orthorhombic MgGeN2 in Pna21, Tb on Mg's site, in the growth that favours it most by r2SCAN with HSE06 band edges → formation energy (EF = Eg/2) 1.25 eV
RuTe2 in Pa-3, Ru vacancy, in the growth that favours it most by r2SCAN with HSE06 band edges (remark: further charges may be stable) → formation energy (EF = Eg/2) 0.91 eV
MgSiAsP in I212121, O(P) center, in the growth regime where the defect forms most readily by r2SCAN with HSE06 band edges → formation energy (EF = Eg/2) 2.37 eV
Ba2TiS4 in Pnma, Ti(i) center, in the growth regime where the defect forms most readily by r2SCAN+rVV10 with HSE06 band edges (remark: From another starting structure this defect rearranged the whole cell, so a lower form exists, its energies are upper limits, and its levels may be wrong) → formation energy (EF = Eg/2) 2.32 eV